Calculated properties

Cu2CdSnTe4(001) with an InAs(100) overlayer by r2SCAN+rVV10 -> W_sep 1.04 J m-2, minimum interfacial distance 2.37 Å, interface dipole (ID) 0.39 eV
cubic HfO2(110) with a TaO2(100) overlayer by r2SCAN+rVV10 (remark: this method failed a lab check: work of separation) -> W_sep 1.98 J m-2
NiAl(110)/ScN(001) interface by r2SCAN+rVV10 (remark: this method failed its lab check) -> W_sep 1.44 J m-2, work of adhesion Wad (at most 2γ_metal) 1.44 J m-2, contact angle θ 106 °
CuAlSe2(103) with a CuInSe2(103) overlayer, fit 2 by r2SCAN+rVV10 -> W_sep 1.55 J m-2, minimum distance across the interface 2.38 Å, interfacial dipole step Δ_dip -0.50 eV
Zr3Al3C5(0001) with a monoclinic MoO2(010) overlayer by r2SCAN+rVV10 -> W_sep 2.90 J m-2, minimum interfacial distance 1.74 Å, ΔΦ (MoO2 relative to Zr3Al3C5) 1.93 eV
Im-3m Nb(100) on I41/a SrWO4(001) by r2SCAN+rVV10 (remark: this method failed a lab check: work of separation) -> W_sep 1.60 J m-2
MgO(100) with a FePd(001) overlayer by r2SCAN+rVV10 (remark: this method failed a lab check: work of separation) -> W_sep 0.926 J m-2
Ca(111)/TiN(001) interface by r2SCAN+rVV10 -> W_sep 1.14 J m-2, work of adhesion Wad (at most 2γ_metal) 1.12 J m-2, contact angle θ 0 °, interfacial spacing d 2.46 Å